Simulation summary

Ba7Ca2 (P-31m, #162) | DFT (r2SCAN) | density of states at the Fermi level 0.78 per eV per atom
Cu2InGaO4 (P-3m1, #164), point defect N_O, Wyckoff position 2d (1/3, 2/3, 0.42) | r²SCAN with HSE06 band edges (remark: further charges may be stable) | unpaired electron number in the q = 0 state 1 | unpaired electron number in the q = -1 state 0.00
SrCa2ZnN (P4/mmm, #123) | r²SCAN+rVV10 | imaginary part of the dielectric constant due to interband transitions at 0.5 eV 8.7 | imaginary part of the dielectric constant due to interband transitions at 0.75 eV 30 | imaginary part of the dielectric constant due to interband transitions at 1 eV 29 | imaginary part of the dielectric constant due to interband transitions at 1.25 eV 13 | imaginary part of the dielectric constant due to interband transitions at 1.5 eV 8.2 | imaginary part of the dielectric constant due to interband transitions at 2 eV 4.5
Cd2Be4Se3Te3 (P3m1), +2.4% biaxial strain in the (0001) plane, other dimensions held | CAM-B3LYP | calculated direct gap E_g,dir 4.010 eV
HfTiNbAu (P4mm) | DFT (r2SCAN) | magnitude of C_Q(Ti) 11.3 MHz | highest ν_NQR(Ti) 2.42 MHz | niobium electric field gradient (V_zz) 9.84 ×10²¹ V/m² | (V_xx − V_yy)/V_zz at the Nb site 0.00 | magnitude of C_Q(Nb) 76.2 MHz | highest ν_NQR(Nb) 12.7 MHz
Pd3Te2(010) deposited on NdCd(110) | r²SCAN+rVV10 | work of separation 2.40 J m⁻² | shortest nearest-neighbor distance across the interface 2.78 Å | ΔΦ (film relative to the substrate) 1.11 eV
CsNa2BSeS2 (Pmmn) | hybrid DFT (HSE06) | calculated smallest valence-to-conduction band separation at the same k-point 3.34 eV | calculated SOC-corrected band gap 3.21 eV
(110)-oriented orthorhombic perovskite BiInO3 surface (Pna2_1, #33), top layer a half layer of Bi, then a half layer of O, a half layer of Bi and 2 O, from the bulk band edges | hybrid DFT (HSE06) | surface ionization potential 6.12 eV
(001)-oriented HfZr2 surface (Cmcm, #63), 5.1 Å slab | DFT-PBEsol | work function Φ 4.14 eV
olivine MgNiSiO4, at 300 kelvin | r²SCAN+U | median heat-carrier speed in the least thermally conductive direction 3.1 km/s | median lifetime of phonons carrying heat along the worst-conducting direction 14 ps
Na4Ga3Ge3O12Cl (P-43n, #218) | DFT (r2SCAN) | powder d_eff 0.99 pm/V | largest nonlinear optical coefficient d with fundamental and second harmonic polarised in the same direction 1.36 pm/V | optical refractive index 1.582 | Miller δ 0.293 pm/V
NiPd7Cu4 (P-1, #2) | DFT (r2SCAN) | nickel electric field gradient (V_zz) -3.07 ×10²¹ V/m² | (V_xx − V_yy)/V_zz at the Ni site 0.93 | magnitude of C_Q(Ni) 12.0 MHz | highest ν_NQR(Ni) 6.83 MHz
Sr2P (R-3m) | DFT (r2SCAN) | volumetric mass density 2.75 g cm⁻³ | atomization energy per atom 3.35 eV/atom | Fermi-level density of states 0.32 per eV per atom
amorphous Al0.48Ge0.4Zr0.12O1.76 | r²SCAN+rVV10 (remark: a learned potential made the glass) | high-frequency dielectric constant ε_∞ 3.20 | zero-frequency dielectric constant 9.97
PbCdNiO4 (Imma, #74) | r²SCAN+U | spacing between the uppermost valence band and the next one of like spin 0.27 eV
C6H4Cl2O2S (P2_1/c, #14) | r²SCAN+rVV10 | sulfur electric field gradient (V_zz) 19.4 ×10²¹ V/m² | (V_xx − V_yy)/V_zz at the S site 0.92 | magnitude of C_Q(S) 32.6 MHz | highest ν_NQR(S) 18.5 MHz
CaY2S4 (Pnma, #62) | DFT (r2SCAN) | stiffness coefficient c44 17.6 GPa | stiffness coefficient c55 35.2 GPa | stiffness coefficient c66 41.2 GPa
Sr2Pt3GaGe4 (P-4m2, #115) | DFT (r2SCAN) | Re(ε) at 633 nm -4.4 | imaginary part of the dielectric function at 633 nm 17
TaPd (P4/nmm, #129) | DFT (r2SCAN) | imaginary part of the dielectric constant due to interband transitions at 3 eV 18 | imaginary part of the dielectric constant due to interband transitions at 5 eV 13
PrCdTl (P6_3/mmc, #194) | DFT (r2SCAN) | mean Bader basin volume V_Bader of Pr 24.1 Å^3 | mean Bader basin volume V_Bader of Cd 25.5 Å^3 | mean Bader basin volume V_Bader of Tl 32.5 Å^3
RuFeP2 (P21/m), +1% biaxial strain in the (001) plane | DFT (r2SCAN) | electronic DOS in a window of about ±0.2 eV centered on the Fermi energy 0.352 states/eV per atom | electron spin polarization in an energy window around E_F -18.69 % | maximum local spin moment 0.624 Bohr magnetons
Hg3SiS2F6 (P-3m1, #164) | r²SCAN+rVV10 | effective mass of electrons in the (001) plane 0.64 m₀ | electron effective mass along the c axis 0.95 m₀
NdIr2Zn9 (I4_1/amd, #141) | DFT (r2SCAN) (remark: 4f moments left out) | magnetization M 0.00 μB/atom
CdCN2(01-12) deposited on TaON(100) | r²SCAN+rVV10 with HSE06 band edges | valence band discontinuity ΔE_v (positive if higher in the film) 0.966 eV | conduction band discontinuity ΔE_c (positive if higher in the film) 1.49 eV
TiNi15Sn4 (P4/mmm) | DFT (r2SCAN) | Fermi-level density of states g(E_F) in the presence of SOC 0.47 per eV per atom
C14H14AgClN4O6 (C2/c, #15) | r²SCAN+rVV10 shifted to the HSE06 gap | direct-transition absorption onset at α = 1 × 10⁴ cm⁻¹ 3.62 eV | calculated onset energy in excess of the band gap E_g 0.01 eV | direct-transition absorption onset at α = 10 × 10⁴ cm⁻¹ 4.99 eV | optical absorption coefficient for vertical transitions at a wavelength of 589 nm 0.00 per μm | theoretical maximum power conversion efficiency of a 0.5 μm thick solar cell from direct absorption 0.8 %
Li3BS3 (Pnma, #62), point defect V_Li, defect on 8d at 0.17, 0.51, 0.6, under the growth conditions where it forms most easily | r²SCAN with HSE06 band edges (remark: further charges may be stable) | E_form at the VBM (q = 0) 0.85 eV | E_form at the VBM (q = -1) 2.25 eV
Ag3Zn (Pmmn) | DFT (r2SCAN) | imaginary part of the dielectric constant due to interband transitions at 3 eV 2.1 | imaginary part of the dielectric constant due to interband transitions at 5 eV 4.0
Pb2SiGeC2 (P3m1, #156) | PET-MAD-S 1.6 (machine-learned potential) | cell volume per atom 19.2 Å3/atom
FeC4O4·2H2O (R-3, #148) | hybrid DFT (HSE06) | max. abs. magnetic moment per Fe atom (within atomic spheres) 3.50 Bohr magnetons
CuNbS3 (Pnma, #62), vanadium at the Nb position | r²SCAN with HSE06 band edges | unpaired electron number in the q = 0 state 0.00 | unpaired electron number in the q = -1 state 1
LaInO3 (P6_3/mmc, #194), holes | HSE06+SOC | maximum S²σ/τ at room temperature 44 ×10¹⁰ W/(m K² s) | maximum S²σ/τ at 600 K 53 ×10¹⁰ W/(m K² s)